[PET-OMat-S (machine-learned potential)] CdMgS2 in P3m1: unit cell volume = 98.45 Å³, number of formula units Z = 1
[PBEsol] NiCdPb8 in C222: unit cell volume (20 atoms) = 555.0 Å³
[PBEsol] WVTiC3 in P-6: unit cell volume = 59.70 Å³, number of atoms in the cell = 6
[r2SCAN] BaNi2Sn2 in P4/nmm: unit cell volume = 221.8 Å³, number of formula units Z = 2
[r2SCAN] HfSn3O8 in Pm: unit cell volume (Z = 1) = 164.9 Å³, volume per atom = 13.74 Å³
[RPBE] MgO (magnesium oxide): unit cell volume (8 atoms) = 80.64 Å³
[GAM] Hf2Ta2CN3 in Cmmm: unit cell volume = 181.9 Å³, number of formula units Z = 2
[r2SCAN] BaCuBSe3 in P21/c: unit cell volume (24 atoms) = 616.3 Å³, volume per atom = 25.68 Å³
[HSE06] Hg2Zn3Te5 in R3m: unit cell volume (hexagonal axes, 30 atoms) = 944.7 Å³
[N12] AgTl2TaO4 in Cm: unit cell volume (Z = 2) = 305.4 Å³
[r2SCAN] K2Na4Te5 in Immm: unit cell volume (Z = 2) = 735.9 Å³
[PET-OMAD-S (machine-learned potential)] CaAuGe in P-62m: unit cell volume = 182.2 Å³, number of atoms in the cell = 9
[HSE06] Pd2CuZn in P-1: unit cell volume = 56.36 Å³, number of formula units Z = 1, volume per atom = 14.09 Å³
[PBE+U] KFe2F5 in C2/c: unit cell volume = 508.8 Å³, number of formula units Z = 4
[PBE] CoCu in Cm: unit cell volume = 137.5 Å³, number of atoms in the cell = 12, volume per atom = 11.46 Å³
[r2SCAN+rVV10] Bi2O2(TeO3) in Aem2: unit cell volume (Z = 8) = 1043 Å³
[PBEsol] TiZrZn2 in P4/mmm: unit cell volume = 65.31 Å³, number of formula units Z = 1, volume per atom = 16.33 Å³
[PBEsol] RuRhCo in I4mm: unit cell volume (Z = 2) = 74.28 Å³
[vdW-DF3-opt2] claudetite (arsenic trioxide) in P21/c: unit cell volume = 312.8 Å³, number of formula units Z = 4
[LDA] VCrB4 in Pmmm (remark: doubtful): unit cell volume = 44.10 Å³, number of atoms in the cell = 6
[r2SCAN] Sc2Ru5GeB2 in P4/mbm: unit cell volume = 260.4 Å³, number of formula units Z = 2, volume per atom = 13.02 Å³
[r2SCAN] Cd3MnTe4 in Pmm2: unit cell volume (8 atoms) = 274.2 Å³
[PBE+D3(BJ)] BiNbS2Se2 in P3m1: unit cell volume (6 atoms) = 133.1 Å³
[MACE-MPA-0 (machine-learned potential)] Sc8VCu2 in C2/m: unit cell volume (Z = 2) = 462.3 Å³, volume per atom = 21.01 Å³
[r2SCAN] AgInS2 (silver indium sulfide) in P3m1: unit cell volume = 99.49 Å³, number of atoms in the cell = 4
[PBEsol] CsPbBrCl2 perovskite in P4/mmm: unit cell volume = 186.2 Å³, number of atoms in the cell = 5
[PBEsol] VPt4 in I4/m: unit cell volume (Z = 2) = 145.3 Å³
[r2SCAN+rVV10] TlPtF3 in Pm-3m: unit cell volume (Z = 1) = 80.18 Å³
[EAM (force field)] Zr5CuPb3 in P63/mcm (remark: doubtful: it relaxed to a cell whose proportions differ from the given one's by over 8%): unit cell volume (18 atoms) = 472.3 Å³, volume per atom = 26.24 Å³
[r2SCAN+U+rVV10] MnBrCl in P212121: unit cell volume (12 atoms) = 291.1 Å³
[r2SCAN] HfCo2Si2 in I4/mmm: unit cell volume = 130.7 Å³, number of formula units Z = 2
[r2SCAN] weberite-type La3TaO7: unit cell volume (44 atoms) = 660.0 Å³